Calculated properties

Task: estimate the r2SCAN+rVV10 result for Na2CeNp2S6 (C2/m).
Answer: hole effective mass along the b axis 4.8 m_0, effective hole mass along a direction 2° from the a axis 4.9 m_0 and mh* (2° from c*) 31 m_0

Task: estimate the r2SCAN+rVV10 result for glassy Si0.75Ba0.25O0.683N0.711 (remark: a learned potential made the glass; this method failed its lab check; its conductivities tend to be low).
Answer: thermal conductivity at room temperature from Allen-Feldman theory 0.680 W/mK and thermal diffusivity κ/(ρc) at room temperature 0.379 mm²/s

Task: estimate the DFT-r2SCAN result for Ba4Fe2S4I5 (I4/m).
Answer: modulus of rigidity 15 GPa and modulus of elasticity in tension 38 GPa

Q: What does DFT-r2SCAN give for Na2TlYF8 (Pmmm)?
A: The atomic volume is 13.0 Å^3/atom.

Task: estimate the DFT-PBEsol result for Cd2SnS3 (P-3m1).
Answer: stiffness matrix element C44 35.98 GPa, νH 0.320, longitudinal sound velocity vl (polycrystalline) 4.500 km s⁻¹, transverse acoustic velocity vT in polycrystalline form 2.316 km s⁻¹ and ΘD (elastic) 279.6 K

Q: What does DFT-r2SCAN give for rubidium difluorophosphate (RbPO2F2) (Pnma)?
A: The average second-order on-site IFC of Rb atoms is 33 N/m, the average second-order on-site IFC of P atoms is 1103 N/m, the average second-order on-site IFC of O atoms is 385 N/m and the average second-order on-site IFC of F atoms is 216 N/m.

Q: What does DFT-HSE06 give for the (11-20) surface of TlCoBiCl6 (P312) (6.7 Å film)?
A: The mean nearest-neighbour (NN) spacing is 2.431 angstrom, the film thickness t from the outermost nuclear positions is 8.360 angstrom and the smallest interatomic separation is 2.246 angstrom.

Task: estimate the DFT-r2SCAN result for LaTiVO6 (P3).
Answer: C15 -28.3 GPa

Q: What does r2SCAN+rVV10 give for Tl5Se2I (I4/mcm)?
A: The calculated lowest direct bandgap including spin-orbit interaction is 0.73 eV.

Task: estimate the r2SCAN+rVV10 result for C6H6N6O3 (P21/m).
Answer: formation energy 0.09 eV atom⁻¹

Task: estimate the r2SCAN+rVV10 result for Sc3Te4 (R3m).
Answer: bare intraband plasma frequency ħω_p 2.13 eV, smallest eigenvalue of the unscreened plasma frequency tensor 0.18 eV, lowest plasmon excitation energy 16.35 eV, onset of interband transitions 0.42 eV, solar absorptance of an opaque sample 66 % and visible light transmission (VLT) through a 10 nm film 39 %

Q: What does r2SCAN+rVV10 give for Ca2SnO4(101) with a Pd(110) overlayer (remark: this method failed a lab check: work of separation)?
A: The interface separation energy is 1.59 J/m^2.

Task: estimate the DD-RSH-CAM result for Xe (P63/mmc) (at 2 GPa).
Answer: calculated minimum vertical band gap 9.574 eV
When Xe (solid, Fm-3m) at ambient pressure is measured, the band gap is 9.32 eV (4.2 K, exciton absorption series limit).

Task: estimate the DFT-PBEsol result for BeHgGeS4 (I-4) (on the lattice of BeHgGeSe4).
Answer: lowest Γ-point phonon frequency excluding acoustic modes (imaginary reported as negative) 48.18 1/cm

Task: estimate the r2SCAN+rVV10 result for In2Te (Cmcm).
Answer: minimum indium–tellurium bond distance d_min 3.05 angstrom

Task: estimate the PBEsol+U result for GdIr3Pt2 (Cmmm).
Answer: total magnetic moment per atom 1.16 μB/atom

Q: What does r2SCAN+U give for α-Sr2VO4 (I4/mmm)?
A: The E_hull is 0.0 meV atom⁻¹ and the mass density is 5.16 g/cm^3.

Task: estimate the DFT-r2SCAN result for Pd4PtAg5 (P-1).
Answer: compression modulus 146 GPa

Q: What does DFT-r2SCAN give for the Al 2p core level of In3AlSb4 (P-43m) (reference: aluminium, in space group 225)?
A: The binding energy relative to the valence band maximum is 73.07 eV, the BE shift is 0.37 eV, the initial-state core-level shift is 0.06 eV and the final-state part of the XPS binding energy shift is 0.31 eV.

Task: estimate the DFT-r2SCAN result for Sc3CoIn2 (P4/mmm).
Answer: total magnetic moment per atom 0.08 μB/atom

Task: estimate the DFT-r2SCAN result for V2RhIr3 (Cmmm).
Answer: plasma frequency 4.47 eV, rms Fermi velocity ⟨v_F²⟩^(1/2) 4.05 ×10⁵ m/s, interconnect figure of merit ρλ 11.1 ×10⁻¹⁶ Ω m², minimum plasma energy ħω_p 3.84 eV, max. plasma freq. 5.01 eV and resistivity–mean free path product along the best axis 9.23 ×10⁻¹⁶ Ω m²

Q: What does DFT-r2SCAN give for Sc2Fe3Ge (P63/mmc)?
A: The Sc-site Vzz is -1.22 ×10²¹ V/m², the (Vxx − Vyy)/Vzz at the Sc site is 0.00, the Sc quadrupolar coupling magnitude is 6.50 MHz, the highest Sc NQR frequency is 1.39 MHz, the Fe-site Vzz is -6.20 ×10²¹ V/m² and the (Vxx − Vyy)/Vzz at the Fe site is 0.03.

Task: estimate the DFT-r2SCAN result for TaNb2Mo2 (Cmcm).
Answer: bare intraband plasma frequency ħω_p 7.03 eV, smallest eigenvalue of the unscreened plasma frequency tensor 6.42 eV, lowest plasmon excitation energy 10.91 eV, localized surface plasmon resonance quality factor −ε1/ε2 at 633 nm 0.18, solar absorptance of an opaque sample 33 % and visible light transmission (VLT) through a 10 nm film 19 %

Task: estimate the r2SCAN+U result for alluaudite-type AgCo3(HPO4)2(PO4).
Answer: ⟨V_Bader⟩(Ag) 17.6 Å^3, ⟨V_Bader⟩(Co) 9.4 Å^3, ⟨V_Bader⟩(H) 1.2 Å^3, ⟨V_Bader⟩(P) 2.8 Å^3 and ⟨V_Bader⟩(O) 13.4 Å^3

Task: estimate the DFT-r2SCAN result for Cu9Ga2Al (P4/mmm).
Answer: ρλ figure of merit along the worst transport axis 7.96 ×10⁻¹⁶ Ω m²

Task: estimate the MACE-MPA-0+D3(BJ) (machine-learned potential) result for Be2AgGaSe4 (I-42m).
Answer: lowest Γ-point phonon frequency excluding acoustic modes (imaginary reported as negative) 58.55 1/cm

Q: What does spin-polarised G0W0@r2SCAN (with r2SCAN+U's spin-orbit coupling added) give for Sr2Cu3O5 (Cmmm) (start: r²SCAN)?
A: The spin–orbit-corrected G₀W₀(r²SCAN) bandgap is 1.35 eV, the CBM spin splitting (G0W0+SOC, r²SCAN starting point) is 0.00 eV and the energy of the lowest unoccupied d level above the conduction band minimum (G0W0 on r2SCAN, with SOC) is 0.00 eV.

Task: estimate the r2SCAN + spin-orbit coupling result for MnZn2Ge (P4/mmm).
Answer: anisotropy constant K 0.16 MJ/m³ and magnetocrystalline anisotropy (MCA) 0.057 meV per magnetic atom

Q: What does DFT-r2SCAN give for Mn2FePtPd2 (P4mm) (+1.5% uniaxial strain along [110]) (remark: not the ground state)?
A: The mean lateral strain ε_lat is -0.495 %.

Task: estimate the r2SCAN+rVV10 result for glassy 35SiO2·15ZrO2·50TeO2 (remark: a learned potential made the glass).
Answer: Cahill–Pohl κ_min at room temperature 0.71 W/mK, κ_min (Cahill-Pohl, high-T limit) 0.75 W/mK, longitudinal acoustic velocity 3.81 km s⁻¹ and shear wave velocity 2.22 km s⁻¹

Task: estimate the DFT-r2SCAN result for Sc3AsTe3 (P21/m) (remark: without scattering by electrons).
Answer: κL along a at room temperature (BTE, r2SCAN) 2.95 W/mK, b-axis κl at room temperature obtained by solving the BTE with the r²SCAN functional 5.63 W/mK, c-axis lattice thermal conductivity at room temperature from the Boltzmann transport equation with r2SCAN 3.06 W/mK, Tr(κL)/3 of the isotopically pure material at room temperature (BTE, r2SCAN functional) 3.96 W/mK and r2SCAN-BTE phonon thermal conductivity at room temperature, maximised over all directions 5.63 W/mK

Task: estimate the DFT-r2SCAN result for ZrCuAuAl (P63mc).
Answer: Cu quadrupolar coupling magnitude 3.54 MHz, highest Cu NQR frequency 1.77 MHz, Al-site Vzz 2.12 ×10²¹ V/m², (Vxx − Vyy)/Vzz at the Al site 0.00, Al quadrupolar coupling magnitude 7.50 MHz and highest Al NQR frequency 2.25 MHz